Computed values

Q: What does r2SCAN meta-GGA give for ordered Ba0.875Ca0.125O (P-6m2) (remark: doubtful: the cell and its end members may not have kept one structure)?
A: The excess enthalpy over a mechanical mixture of P63/mmc BaO and P63/mmc CaO is 45.98 meV/atom.